Simulation summary

Within r2SCAN + spin-orbit coupling, vanadium ditelluride (space group R3m, no. 160) is found to have a magnetocrystalline anisotropy constant of -2.49 MJ/m³ and a magnetocrystalline energy of -1.2 meV per magnetic atom. Within r2SCAN + spin-orbit coupling, GaMgMn (space group P2_1/m, no. 11) is found to have a magnetocrystalline anisotropy constant of 0.25 MJ/m³ and a magnetocrystalline energy of 0.082 meV per magnetic atom. Within r2SCAN + spin-orbit coupling, GeMnNi6 (space group P4/mmm, no. 123) is found to have a magnetocrystalline anisotropy constant of -0.35 MJ/m³, a magnetocrystalline energy of -0.028 meV per magnetic atom and a spin magnetization of 0.85 T. Within r2SCAN + spin-orbit coupling, CFe2Si2Sr2 (space group C2/m, no. 12) is found to have a magnetocrystalline anisotropy constant of 0.068 MJ/m³ and a magnetocrystalline energy of 0.028 meV per magnetic atom. CoNiRh (space group Imm2, no. 44) was studied in r2SCAN + spin-orbit coupling, where its magnetocrystalline anisotropy constant equals 2.50 MJ/m³, its magnetocrystalline energy equals 0.28 meV per magnetic atom, its anisotropy field equals 5.2 T, its magnetic hardness parameter κ equals 1.45, its upper bound on (BH)_max equals 296 kJ/m³ and its spin magnetization equals 1.22 T. Fe8MgY3 (space group R3m, no. 160) was studied in r2SCAN + spin-orbit coupling, where its magnetocrystalline anisotropy constant equals -0.059 MJ/m³, its magnetocrystalline energy equals -0.0089 meV per magnetic atom and its spin magnetization equals 0.99 T. Within r2SCAN + spin-orbit coupling, CrHfNaS4 (space group P2/m, no. 10) is found to have a magnetocrystalline anisotropy constant of 0.0048 MJ/m³ and a magnetocrystalline energy of 0.0045 meV per magnetic atom. Within r2SCAN + spin-orbit coupling, MnRh3Ti2 (space group P4/mmm, no. 123) is found to have a magnetocrystalline anisotropy constant of -1.00 MJ/m³, a magnetocrystalline energy of -0.55 meV per magnetic atom and a spin magnetization of 0.65 T. Within r2SCAN + spin-orbit coupling, Mn2Na2O3 (space group P4_32_12, no. 96) is found to have a magnetocrystalline anisotropy constant of -0.30 MJ/m³ and a magnetocrystalline energy of -0.090 meV per magnetic atom. Within r2SCAN + spin-orbit coupling, CoMg2O4 (space group Fd-3m, no. 227) is found to have a magnetocrystalline anisotropy constant of 0.067 MJ/m³ and a magnetocrystalline energy of 0.030 meV per magnetic atom. Within r2SCAN + spin-orbit coupling, Ba2MnPt3Sb4 (space group P-4m2, no. 115) is found to have a magnetocrystalline anisotropy constant of 0.075 MJ/m³, a magnetocrystalline energy of 0.11 meV per magnetic atom and a spin magnetization of 0.20 T. Hf2In3Ti (space group Cmmm, no. 65) was studied in r2SCAN + spin-orbit coupling, where its magnetocrystalline anisotropy constant equals 0.27 MJ/m³ and its magnetocrystalline energy equals 0.21 meV per magnetic atom. O9Ru2Sr3Zn (space group P-3m1, no. 164) was studied in r2SCAN + spin-orbit coupling, where its magnetocrystalline anisotropy constant equals 0.24 MJ/m³ and its magnetocrystalline energy equals 0.14 meV per magnetic atom. CoPt2Zn (space group P4/mmm) was studied in r2SCAN + spin-orbit coupling, where its magnetocrystalline anisotropy constant equals -0.44 MJ/m³, its magnetocrystalline energy equals -0.15 meV per magnetic atom and its spin magnetization equals 0.53 T. Within r2SCAN + spin-orbit coupling, Cl6CsMnSc (space group P312, no. 149) is found to have a magnetocrystalline anisotropy constant of -0.0007 MJ/m³ and a spin magnetization of 0.20 T. Mn4Zn2CN (space group P-3m1) was studied in r2SCAN + spin-orbit coupling, where its magnetocrystalline anisotropy constant equals 0.43 MJ/m³ and its magnetocrystalline energy equals 0.062 meV per magnetic atom. CoPd12Zn3 (space group P4/mmm, no. 123) was studied in r2SCAN + spin-orbit coupling, where its magnetocrystalline anisotropy constant equals 0.36 MJ/m³, its magnetocrystalline energy equals 0.52 meV per magnetic atom and its spin magnetization equals 0.17 T. Mn2P2Y (space group I4/mmm, no. 139) was studied in r2SCAN + spin-orbit coupling, where its magnetocrystalline anisotropy constant equals 0.50 MJ/m³ and its magnetocrystalline energy equals 0.13 meV per magnetic atom. Within r2SCAN + spin-orbit coupling, Cr2P (space group P-62m) is found to have a magnetocrystalline anisotropy constant of 0.45 MJ/m³, a magnetocrystalline energy of 0.056 meV per magnetic atom, an anisotropy field of 3.9 T, a magnetic hardness parameter κ of 2.58, an upper bound on (BH)_max of 17 kJ/m³ and a spin magnetization of 0.29 T. Within r2SCAN + spin-orbit coupling, Ni9VZr2 (space group P4/mmm, no. 123) is found to have a magnetocrystalline anisotropy constant of -0.050 MJ/m³, a magnetocrystalline energy of -0.046 meV per magnetic atom and a spin magnetization of 0.11 T. La2ZnMnO6 (space group C2/m) was studied in r2SCAN + spin-orbit coupling, where its magnetocrystalline anisotropy constant equals 0.035 MJ/m³ and its magnetocrystalline energy equals 0.025 meV per magnetic atom. ScTiCr4 (space group I-4m2) was studied in r2SCAN + spin-orbit coupling, where its magnetocrystalline anisotropy constant equals -0.38 MJ/m³ and its magnetocrystalline energy equals -0.055 meV per magnetic atom. Within r2SCAN + spin-orbit coupling, NiPd3 (space group P63/mmc) is found to have a magnetocrystalline anisotropy constant of 0.63 MJ/m³, a magnetocrystalline energy of 0.22 meV per magnetic atom, an anisotropy field of 3.8 T, a magnetic hardness parameter κ of 2.16, an upper bound on (BH)_max of 34 kJ/m³ and a spin magnetization of 0.41 T. Within r2SCAN + spin-orbit coupling, SrPb2CrF8 (space group P-1) is found to have a magnetocrystalline anisotropy constant of 0.34 MJ/m³, a magnetocrystalline energy of 0.42 meV per magnetic atom, an anisotropy field of 3.6 T, a magnetic hardness parameter κ of 2.74, an upper bound on (BH)_max of 11 kJ/m³ and a spin magnetization of 0.24 T. Within r2SCAN + spin-orbit coupling, TiTaFeRu (space group P4mm) is found to have a magnetocrystalline anisotropy constant of 1.08 MJ/m³, a magnetocrystalline energy of 0.39 meV per magnetic atom and a spin magnetization of 0.18 T. Within r2SCAN + spin-orbit coupling, FeMn2Ru (space group P4mm, no. 99) is found to have a magnetocrystalline anisotropy constant of -2.35 MJ/m³, a magnetocrystalline energy of -0.26 meV per magnetic atom and a spin magnetization of 0.71 T. CrGaMoO6 (space group P4_2nm, no. 102) was studied in r2SCAN + spin-orbit coupling, where its magnetocrystalline anisotropy constant equals -0.047 MJ/m³ and its magnetocrystalline energy equals -0.028 meV per magnetic atom. FeS4Ta2 (space group P-3m1, no. 164) was studied in r2SCAN + spin-orbit coupling, where its magnetocrystalline anisotropy constant equals 1.30 MJ/m³. Within r2SCAN + spin-orbit coupling, FeNb2Pt (space group P4/mmm, no. 123) is found to have a magnetocrystalline anisotropy constant of -0.69 MJ/m³, a magnetocrystalline energy of -0.26 meV per magnetic atom and a spin magnetization of 0.28 T. alpha-chromium oxyhydroxide (space group R3m, no. 160) was studied in r2SCAN + spin-orbit coupling, where its magnetocrystalline anisotropy constant equals 0.27 MJ/m³ and its magnetocrystalline energy equals 0.057 meV per magnetic atom. Within r2SCAN + spin-orbit coupling, TlAgFe2Cl8 (space group R-3) is found to have a magnetocrystalline anisotropy constant of -0.15 MJ/m³ and a magnetocrystalline energy of -0.14 meV per magnetic atom. AlCo2La (space group R-3m, no. 166) was studied in r2SCAN + spin-orbit coupling, where its magnetocrystalline anisotropy constant equals -1.03 MJ/m³ and its magnetocrystalline energy equals -0.26 meV per magnetic atom.